DFT results

At the PBEsol level, Se3TeZn4 [P-43m] (remark: doubtful) shows a static εr of 11.0. At the PET-OMAD-S (machine-learned potential) level, CdHg3S4 (cadmium mercury sulfide) [P-43m] shows a transverse sound velocity vt of the polycrystalline aggregate of 1.459 km s⁻¹ and a θD from the mean sound velocity of 167.4 K. According to r2SCAN, K2SnO3 (potassium tin oxide) [Cmcm] has a formation energy of -1.77 eV/atom. At the r2SCAN, from the Fermi surface level, Hf3In4 intermetallic [P4/mbm] shows an average plasma frequency of 2.18 eV. At the r2SCAN level, EuO8P2Si [C2/m] shows a volumetric mass density of 4.38 g/cc, an energy above the lowest-energy combination of other phases of 32 meV atom⁻¹ and an energy of cohesion of 5.81 eV/atom. At the r2SCAN level, SrSn2As2 (strontium tin arsenide) [P-3m1] shows a formation energy of -0.59 eV/atom. According to r2SCAN, Ca7Fe2O10 (calcium iron oxide) [R-3m] has a formation energy of -2.81 eV/atom. At the r2SCAN level, BaYbNi2P2 (barium ytterbium nickel phosphide) [P-3m1] shows a highest magnetic moment on any atom of 0.42 Bohr magnetons, a volume magnetization μ0M of 0.00 T, a Fermi-level spin polarization magnitude of 0.0 % and a lowest energy among non-FM spin configurations, referenced to FM of -7.6 meV per magnetic atom. At the PBEsol level, InAgO [Cmme] (at 9 GPa) shows a density of states N(E) averaged over approximately EF ± 0.4 eV of 0.139 states/eV per atom. According to PBEsol, CaThGe3 [Immm] has a magnetization M of 0.00 μB/atom. According to PBE, Li2AsF5 [P42] has a formation energy of -2.48 eV/atom. According to HSE06, BaPbAu4S4 (barium lead gold sulfide) [C2] has a calculated lowest direct bandgap of 2.75 eV. At the r2SCAN level, Sr3In2P4 (strontium indium phosphide) [Pnnm] shows a formation energy of -1.02 eV/atom. According to r2SCAN+rVV10, Pb2IBr2Cl [Pmc21] has a volumetric mass density of 6.64 g/cc and an energy of cohesion of 3.06 eV/atom. According to r2SCAN+rVV10, K2NiO3 (potassium nickel oxide) [Immm] has an average volume per atom of 15.9 Å³ per atom. At the r2SCAN level, B3Na3O9Sm2 [C2] (remark: 4f levels left out) shows a calculated lowest direct bandgap of 4.55 eV.